Computed values

r²SCAN and HSE06 predicts that BaCuFO$_4$P (P2$_1$2$_1$2$_1$) (remark: signs depend on the cell's orientation) has a piezoelectric stress coefficient (e14) of 0.06 C/m², a piezoelectric stress coefficient (e25) of 0.15 C/m² and a piezoelectric stress coefficient (e36) of -0.09 C/m².
r²SCAN+U and HSE06 predicts that Al$_3$FeO$_8$Sr$_2$ (P2$_1$) (remark: signs depend on the cell's orientation) has a piezoelectric stress coefficient (e14) of -0.09 C/m², a piezoelectric stress coefficient (e16) of -0.06 C/m², a piezoelectric stress coefficient (e21) of -0.15 C/m², a piezoelectric stress coefficient (e22) of -1.01 C/m², a piezoelectric stress coefficient (e23) of -0.25 C/m² and a piezoelectric stress coefficient (e25) of -0.09 C/m².